First-principles data

Q: What does HSE06 give for MgHg₂Se₃ (space group Imm2, #44)?
A: The volume of the conventional unit cell (12 atoms) is 340.5 Å³.

Q: What does PET-OMAD-S (machine-learned potential) give for Hf₂Ti₅N₇ (space group Immm, #71)?
A: The unit cell volume (28 atoms) is 278.3 Å³.

Q: What does PET-OMAD-S+D3(BJ) (machine-learned potential) give for In₃GaTeSe₃ (space group Cm, #8)?
A: The unit cell volume is 441.3 Å³, the number of atoms in the cell is 16 and the volume per atom is 27.58 Å³.

Task: estimate the r2SCAN result for Al₅C₃N (space group P6₃mc, #186).
Answer: volume of the unit cell 203.2 Å³ and number of formula units Z 2

Task: estimate the HSE06 result for Mg3Zn4S7 (space group R3m).
Answer: unit-cell volume (hexagonal axes, 42 atoms) 885.9 Å³

Q: What does PBE give for TiAs (space group P6₃/mmc, #194)?
A: The unit cell volume (Z = 4) is 139.9 Å³.

Q: What does SOGGA give for SrRu2BGe2 (space group P4/mmm)?
A: The volume of the unit cell is 96.24 Å³ and the number of atoms in the cell is 6.

Q: What does r2SCAN+D3(BJ) give for Zr₂TiS₂Se₄ (space group P3̄m1, #164)?
A: The unit cell volume is 209.5 Å³, the number of formula units Z is 1 and the volume per atom is 23.28 Å³.

Q: What does mBEEF give for LaAlS₂ (space group Pmn2₁, #31)?
A: The cell volume is 176.1 Å³, the number of formula units Z is 2 and the volume per atom is 22.01 Å³.

Task: estimate the r2SCAN result for Eu₃Pb (space group Pm3̄m, #221).
Answer: conventional cell volume (4 atoms) 132.1 Å³

Q: What does HSE06 give for Ir₄SiGe (space group Pmn2₁, #31)?
A: The unit cell volume (12 atoms) is 164.1 Å³.

Q: What does r2SCAN+rVV10 give for HfSnSe₂Te₂ (space group Pm, #6)?
A: The volume of the unit cell is 178.0 Å³, the number of formula units Z is 1 and the volume per atom is 29.67 Å³.